DFT results

Sr3BCNCl2 in Pnma | r2SCAN shifted to the HSE06 gap | refractive index at long wavelengths: 2.01 | electronic permittivity: 4.02 | refractive index at 589 nm: 2.11 | birefringence at long wavelengths: 0.191 | birefringence at 589 nm: 0.273 | onset of direct absorption at 1 per μm: 2.93 eV
SrLa2ThN4 in Fmm2, No. 42 | r2SCAN shifted to the HSE06 gap | refractive index at long wavelengths: 2.66 | electronic permittivity: 7.07 | refractive index at 589 nm: 3.13 | birefringence at long wavelengths: 0.070 | birefringence at 589 nm: 0.122 | onset of direct absorption at 1 per μm: 1.86 eV
Cu(O2)(SeO3) in P2_12_12_1, No. 19 | r2SCAN shifted to the HSE06 gap | refractive index at long wavelengths: 2.10 | electronic permittivity: 4.43 | refractive index at 589 nm: 2.48 | birefringence at long wavelengths: 0.455 | birefringence at 589 nm: 0.847 | onset of direct absorption at 1 per μm: 2.41 eV
PbCd3Cl8 in R-3m, No. 166 | r2SCAN+rVV10 shifted to the HSE06 gap | refractive index at long wavelengths: 1.90 | electronic permittivity: 3.60 | refractive index at 589 nm: 1.94 | birefringence at long wavelengths: 0.065 | birefringence at 589 nm: 0.070 | Abbe number: 31
Bi3PoCl7 in P3m1, No. 156 | r2SCAN+rVV10 shifted to the HSE06 gap | refractive index at long wavelengths: 2.32 | electronic permittivity: 5.38 | refractive index at 589 nm: 2.50 | birefringence at long wavelengths: 0.050 | birefringence at 589 nm: 0.071 | Abbe number: 9.1
Sn2SiF8 in C2/m, No. 12 | r2SCAN+rVV10 shifted to the HSE06 gap | refractive index at long wavelengths: 1.63 | electronic permittivity: 2.67 | refractive index at 589 nm: 1.66 | birefringence at long wavelengths: 0.038 | birefringence at 589 nm: 0.046 | Abbe number: 31
MgTi14O25 in C2/c, No. 15 | r2SCAN+U shifted to the HSE06 gap | refractive index at long wavelengths: 2.45 | electronic permittivity: 6.03 | refractive index at 589 nm: 2.01 | birefringence at long wavelengths: 0.164 | birefringence at 589 nm: 0.557 | onset of direct absorption at 1 per μm: 1.16 eV
In2GaAlS6 in C2/c, No. 15 | r2SCAN shifted to the HSE06 gap | refractive index at long wavelengths: 2.40 | electronic permittivity: 5.74 | refractive index at 589 nm: 2.55 | birefringence at long wavelengths: 0.025 | birefringence at 589 nm: 0.055 | onset of direct absorption at 1 per μm: 2.69 eV
Cu3TaTeSe2S in Cm, No. 8 | r2SCAN shifted to the HSE06 gap | refractive index at long wavelengths: 2.68 | electronic permittivity: 7.18 | refractive index at 589 nm: 2.95 | birefringence at long wavelengths: 0.097 | birefringence at 589 nm: 0.140 | onset of direct absorption at 1 per μm: 2.86 eV
GdMoN3 in C2/c | r2SCAN shifted to the HSE06 gap | refractive index at long wavelengths: 2.72 | electronic permittivity: 7.41 | refractive index at 589 nm: 2.93 | birefringence at long wavelengths: 0.198 | birefringence at 589 nm: 0.229 | Abbe number: 9.7
manganous sulfate (MnSO4) in C2/c, No. 15 | r2SCAN+U shifted to the HSE06 gap | refractive index at long wavelengths: 1.63 | electronic permittivity: 2.65 | refractive index at 589 nm: 1.64 | birefringence at long wavelengths: 0.062 | birefringence at 589 nm: 0.065 | Abbe number: 64
K2UO2S2 in C2/m, No. 12 | r2SCAN shifted to the HSE06 gap with spin–orbit coupling | refractive index at long wavelengths: 2.06 | electronic permittivity: 4.26 | refractive index at 589 nm: 2.26 | birefringence at long wavelengths: 0.356 | birefringence at 589 nm: 0.627 | onset of direct absorption at 1 per μm: 2.39 eV